DFT results

Q: What does r2SCAN give for YTa2Ru3 (space group P4/mmm, #123)?
A: The Y 4d partial density of states at the Fermi level per eV per Y atom is 0.42, the Ta 5d partial density of states at the Fermi level per eV per Ta atom is 0.24 and the Ru 4d partial density of states at the Fermi level per eV per Ru atom is 0.19.

Q: What does PET-OMat-S (machine-learned potential) give for GaIn4As3Sb2 (space group R3m, #160)?
A: The lowest zone-center optical phonon frequency (negative if imaginary) is 26.13 cm-1.

Q: What does MGGAC give for CH7Al3O (space group P-1)?
A: The electron effective mass is 1.64 mₑ.

Q: What does r2SCAN+rVV10 give for Y2SnSe4 (space group C2/m)?
A: The electron effective mass is 0.50 mₑ.

Q: What does r2SCAN with HSE06's shift give for silicon boron aluminum zirconium oxynitride glass (B/(Si+B+Al+Zr) = 0.28, Al/(Si+B+Al+Zr) = 0.27, Zr/(Si+B+Al+Zr) = 0.16, N/(N+O) = 0.19) (remark: a learned potential made the glass)?
A: The theoretical optical band gap (Tauc) is 4.562 eV and the refractive index (633 nm) is 1.753.

Task: estimate the PBEsol result for Ta2AsTe2 (space group R-3m, #166).
Answer: D_calc 9.70 g/cm³, decomposition energy (negative if stable) 185 meV/atom and electronic density of states at the Fermi level N(E_F) 0.51 per eV per atom

Task: estimate the r2SCAN result for ordered CaSe0.5S0.5 (space group P4/mmm, #123).
Answer: number of 4p electrons per selenium atom in filled states 5.4, selenium 4p band centre (filled states only, valence band top at zero) -1.51 eV, number of 3p electrons per sulfur atom in filled states 5.4 and sulfur 3p band centre (filled states only, valence band top at zero) -1.44 eV

Q: What does r2SCAN give for La6RuGa3 (space group P21/c, #14)?
A: The number of 4s electrons per gallium atom in filled states is 1.2, the centre of gravity of the occupied Ga 4s states with respect to the Fermi energy is -5.65 eV, the number of 4p electrons per gallium atom in filled states is 2.1 and the centre of gravity of the occupied Ga 4p states with respect to the Fermi energy is -1.14 eV.